Calculated properties

When AlGaSb2(001) covered by Rh2Sb is calculated with r2SCAN with HSE06 band edges (remark: this method failed its lab check), the Ec − EF at the interface is 0.58 eV and the EF − Ev at the interface is 0.27 eV.

When a vacant In site (Va_{In}) in In2CaP2 (space group No. 194) (at the chemical potential limit most favorable to the defect) is calculated with r2SCAN with HSE06 band edges, the E_f(q = -3, EF = E_VBM) is 2.95 eV.

We ran r2SCAN on YFeRu (space group Imma) and found that its formation enthalpy is -0.21 eV per atom.

When NiTlFrF6 (space group No. 74) is calculated with r2SCAN+U (remark: has imaginary modes; without LO-TO splitting), the top zone-centre optical mode is 536 cm-1.

When CdCu2GeTe2Se2 (space group No. 5) is calculated with r2SCAN+rVV10, the principal EFG component Vzz at the Se site is 26.0 ×10²¹ V/m² and the asymmetry parameter of the electric field gradient at Se is 0.29.

When C26H12N4S2 (space group No. 2) is calculated with r2SCAN+rVV10, the 2p orbital population per C atom (occupied states) is 2.7, the occupied C 2p band centre relative to the VBM is -5.35 eV, the 1s orbital population per H atom (occupied states) is 0.7, the occupied H 1s band centre relative to the VBM is -6.20 eV, the 2p orbital population per N atom (occupied states) is 3.5 and the occupied N 2p band centre relative to the VBM is -3.97 eV.

When diffusion of interstitial Mg in zincblende BN (q = +2) is calculated with r2SCAN (remark: this method missed its lab check), the E_mig for diffusion in three dimensions is 1.29 eV.

We ran HSE06 on SnCdTeO6 (space group No. 149) and found that its formation enthalpy is -1.26 eV per atom.

We ran SOGGA on Ga3In2P4Sb (space group No. 160) ((0001)-plane biaxial strain: +0.8%) and found that its lowest zone-center optical phonon frequency (negative if imaginary) is 36.77 cm-1.

When CuNiTi (space group No. 63) is calculated with BEEF-vdW, the cell volume per atom is 13.2 Å³/atom.

When ScAlN2(100) [Pmc2_1] [wurtzite (11-20)] with a Ta3N5(001) [Cmcm] overlayer is calculated with r2SCAN+rVV10, the work of separation is 2.47 J m-2, the d_min (film–substrate) is 1.93 Å and the interface dipole barrier is 0.76 eV.

When AgKPO4 (space group No. 33) is calculated with r2SCAN, the average K Bader charge is 0.88 e, the average Ag Bader charge is 1.01 e, the average P Bader charge is 3.83 e and the average O Bader charge is -1.43 e.

When Ga12NiY2 (space group No. 125) is calculated with r2SCAN, the average Y Bader charge is 1.63 e, the average Ni Bader charge is -0.59 e and the average Ga Bader charge is -0.22 e.

We ran r2SCAN with HSE06 band edges on a vacant C site (Va_{C}) in Cs2C2O4 (space group No. 14) (4e (0.33, 0.61, 0.67), under optimal growth conditions for forming this defect) (remark: further charges may be stable) and found that its formation energy (EF = Eg/2) is 2.78 eV.

When CaNi4O8 (space group R-3m) is calculated with r2SCAN+U, the calculated minimum vertical gap between the valence and conduction bands is 0.63 eV.

When Nb3LaO9 (space group No. 5) is calculated with r2SCAN, the formation enthalpy is -3.12 eV per atom.